CoPt3Te8 (C2/m) by r²SCAN+rVV10 → unit cell volume 586.3 Å³, number of formula units Z 2
C₅H₆N₄OS (No. 15) by r²SCAN+rVV10 → unit cell volume 1361 Å³, number of atoms in the cell 136
SnGe7 (P-43m) by r2SCAN → unit cell volume 194.6 Å³, number of formula units Z 1
Cr2Mn3Ga (P-3m1) by r2SCAN → unit cell volume 86.10 Å³, number of atoms in the cell 6, volume per atom 14.35 Å³
HfTa₃N₄ (No. 47) by r2SCAN → unit cell volume (Z = 1) 86.84 Å³, volume per atom 10.86 Å³
HgSc2Se4 (P-42m) by LDA → unit cell volume (7 atoms) 190.2 Å³
KLu₂FeS₆ (No. 148) by PBEsol → unit cell volume (hexagonal axes) 687.3 Å³, number of formula units Z 3, volume per atom 22.91 Å³
NaLi2BeAlS4 (Pc) by r²SCANh → unit cell volume 323.6 Å³, number of atoms in the cell 18, volume per atom 17.98 Å³
Cd₃ZnTe₄ (No. 156) by PBEsol → unit cell volume 260.7 Å³, number of formula units Z 1, volume per atom 32.58 Å³
Rh₃Au (No. 221) by r2SCAN → unit cell volume (4 atoms) 58.71 Å³
tetragonal strontium zirconium oxide (No. 140) by PBE → unit cell volume 283.7 Å³, number of atoms in the cell 20, volume per atom 14.19 Å³
Zr₃Cu₄Ga₂ (No. 189) by MS-B86bl → unit cell volume (9 atoms) 143.4 Å³